Computed values

| compound | symmetry | functional | remark | random-phase-approximation (RPA) formation energy [eV per atom] |
|---|---|---|---|---|
| zirconium telluride (ZrTe) | P-6m2 | the RPA on formation and cohesion (on r²SCAN's orbitals) | from hcp Zr | -1.06 |